DFT results

- CdBiO2I (No. 107): HSE06 density 7.641 g/cm³, mean distance to the nearest neighbour 2.476 Å, lattice constant a 3.957 Å, lattice constant c 13.34 Å, mean distance from the Cd site to its 4 nearest neighbours 2.281 Å
- TaCoSi (R-3m): HSE06 (remark: without LO-TO splitting) top optical phonon 364 cm⁻¹
- MgZn3Se3Te (No. 156): r2SCAN computed band gap 1.11 eV
- Y2Ni3Ga (No. 194): r2SCAN states at the Fermi level 0.69 per eV per atom
- Hf3SnSe8 (No. 164): rVV10 volume 26.3 Å³ per atom
- Zr3S4Te2 (No. 156): r2SCAN+D3(BJ) energy of formation -1.58 eV per atom
- Ce4NbO10 (R-3m): r2SCAN+U net moment 0.07 μB per atom
- epsilon-Ag3Sn (No. 59): PBEsol + spin-orbit coupling plasma energy (a) 7.1 eV, plasma energy (b) 6.4 eV, plasma energy (c) 6.0 eV
- AgCoO2 (No. 194), at 300 K: r2SCAN+U lattice thermal conductivity (a) 98 W/(m K), lattice thermal conductivity (b) 98 W/(m K), lattice thermal conductivity (c) 46 W/(m K)
- Mn2Co3Tl (No. 65): HSE06 (remark: doubtful: it relaxed to a cell whose proportions differ from the given one's by over 8%) lowest optical phonon at the zone centre (negative if imaginary) -139.8 cm⁻¹
- Ca3GaP (No. 62): r2SCAN+rVV10 field gradient Vzz (Ga) 7.35 ×10²¹ V/m², field gradient's asymmetry (Ga) 0.99, quadrupole coupling size (Ga) 30.4 MHz, highest NQR line (Ga) 17.5 MHz, field gradient Vzz (P) -1.17 ×10²¹ V/m², field gradient's asymmetry (P) 0.91
- CrMnCo2 (P4/mmm): r2SCAN magnetisation 0.68 T, spin polarisation at Fermi level -89 %
- Dy2OS2 (No. 62), point defect H_i: DD-RSH-CAM (remark: 4f levels left out) transition level above valence band (+1/-1) 2.48 eV, transition level below conduction band (+1/-1) 1.12 eV
- SrSnCl4 (No. 119): r2SCAN+rVV10 mean electron mass 0.49 electron masses
- CaMgZn11 (No. 12): r2SCAN states at the Fermi level per eV per atom of its element (Ca 3d) 0.62, states at the Fermi level per eV per atom of its element (Zn 3d) 0.006
- SrZrO3 (R-3): r2SCAN energy above hull 69 meV/atom, cohesive energy 6.72 eV/atom, density 5.03 g/cm³ [observed: SrZrO3 (Pnma): density 5.45 g/cm³]
- omega-Ti, at 600 K: r2SCAN median speed (heat carriers along the worst direction) 2.2 km/s, median lifetime (heat carriers along the worst direction) 3.3 ps
- K3LiBe2F8 (No. 164): r2SCAN volume 12.8 Å³ per atom
- CrCoIr2 (Amm2): r2SCAN nearest neighbours (Co–Ir) 2.59 Å, nearest neighbours (Cr–Ir) 2.60 Å
- Mn2In2Ge(11-20) surface (No. 164): r2SCAN work function 4.10 eV
- C3H8N2S2 (No. 14): HSE06 computed least direct gap 3.92 eV, computed band gap with spin-orbit coupling 3.84 eV
- baddeleyite-type HfO2, N_i–Sn_Hf center: HSE06 (remark: Sn_Hf–N_i(+5) may not be converged) net spin moment (charge +5) 0 μB
- Cd2SnS4 (No. 121): r2SCAN computed band gap 2.08 eV
- PdPtGe (No. 216): HSE06 computed band gap 0.00 eV
- B2 LuAu (No. 221), 197Au Mössbauer spectrum: r2SCAN quadrupole splitting (Au) 0.00 mm/s
- BaVO2(AsO4) (No. 14): r2SCAN gap slope with pressure -15.1 meV/GPa, computed gap slope with log volume 0.91 eV, computed least direct gap slope with log volume 0.88 eV, hydrostatic bulk modulus 60.1 GPa
- MgPtTaO6 (P42nm): r2SCAN density 8.21 g/cm³
- AuIn2Sn2Sb (No. 166): LDA energy of formation -0.05 eV per atom
- Mg2PtZn (No. 119): r2SCAN plasma frequency 6.36 eV, rms Fermi velocity 10.1 ×10⁵ m/s, resistivity times mean free path 12.6 ×10⁻¹⁶ Ω m², lowest plasma frequency 5.36 eV, highest plasma frequency 6.81 eV, resistivity times mean free path along best axis 11.6 ×10⁻¹⁶ Ω m²
- GeTeSe (No. 1): r2SCAN+rVV10 layer thickness between outermost nuclei 4.81 Å, layer spacing in the crystal 7.45 Å, shortest contact between layers 3.76 Å
- MgZrMoO6 (No. 102): r2SCAN distance to the next valence band 0.24 eV
- modified-fluorite RuO2: PBEsol density of states within about 0.4 eV of the Fermi level 0.535 states/eV per atom